Calculated properties

ScMoC2 in Cmcm, No. 63 by r2SCAN => volume of the conventional unit cell 540.0 Å³, number of formula units Z 12
Nd2CuRhO6 in P21/c, No. 14 by r2SCAN => volume of the conventional unit cell (20 atoms) 238.4 Å³, volume per atom 11.92 Å³
BaAu2 in P6/mmm, No. 191 by MACE-MPA-0 (machine-learned potential) => volume of the conventional unit cell 88.69 Å³, number of formula units Z 1, volume per atom 29.56 Å³
RbKI2O6 in Pm, No. 6 by SevenNet-0 (machine-learned potential) => volume of the conventional unit cell 192.5 Å³, number of atoms in the cell 10, volume per atom 19.25 Å³